Calculated properties

AlB2(0001) covered by In(101), lattice match 2 / r2SCAN+rVV10 / work of separation: 1.56 J/m² / shortest distance across: 2.44 Å / contact potential: -2.05 eV
SrMg(100) covered by MnPd(001) / r2SCAN+rVV10 / work of separation: 3.07 J/m² / shortest distance across: 2.60 Å / contact potential: 1.28 eV
t-ZrO2(001) covered by ZrOS(100) / r2SCAN+rVV10 / work of separation: 2.02 J/m² / shortest distance across: 1.98 Å / interface dipole: 0.0867 eV
MgGeP2(001) covered by Zr5Ge3(10-10) / r2SCAN+rVV10 (remark: this method failed a lab check: work of separation) / work of separation: 2.95 J/m²
P-4m2 Si3Ge(112) [diamond structure (110)] on P-4m2 AlGaAs2(112) [zincblende (110)] / r2SCAN+rVV10 / work of separation: 2.35 J/m² / shortest distance across: 2.39 Å / interface dipole: 0.28 eV
Te(10-10) covered by VN(100) / r2SCAN+rVV10 (remark: this method failed a lab check: work of separation) / work of separation: 0.70 J/m²
AlInAs2(112) [zincblende (110)] covered by Li2S(110) / r2SCAN+rVV10 / work of separation: 1.18 J/m² / shortest distance across: 2.37 Å / interface dipole: -1.34 eV
In(101)/B-ended Mo2B(001) stack / r2SCAN+rVV10 / work of separation: 1.96 J/m² / work of adhesion (at most twice the metal's surface energy): 1.03 J/m² / contact angle: 0 degrees / spacing: 1.89 Å
LaOS(201) covered by BaSb2O6(11-20) / r2SCAN+rVV10 / work of separation: 1.56 J/m² / shortest distance across: 1.96 Å / interface dipole: 0.480 eV
BAsO4(100) covered by PrBr3(11-20) / r2SCAN+rVV10 / work of separation: 0.21 J/m² / shortest distance across: 2.84 Å / interface dipole: 0.17 eV
BaS(100) covered by ZrN(100) / r2SCAN+rVV10 (remark: this method failed a lab check: work of separation) / work of separation: 0.740 J/m²
Nd2O2Se(0001) covered by NaBr(100) / r2SCAN+rVV10 / work of separation: 0.333 J/m² / shortest distance across: 2.61 Å / interface dipole: -0.0979 eV